HSE06 predicts that tetragonal CsCo2O4 (I-4) has a unit-cell volume (14 atoms) of 271.2 Å³.

r2SCAN+rVV10 gives NbWS4 (P2/m) a unit cell volume (Z = 1) of 113.8 Å³ and a volume per atom of 18.96 Å³.

r2SCAN predicts that trigonal Mg3ZrCu8 (P3m1) has a unit-cell volume of 169.6 Å³ and a number of formula units Z of 1.

r2SCAN+rVV10 gives Li2PbGeS4 (I-42m) a cell volume V of 329.9 Å³ and a number of atoms in the cell of 16.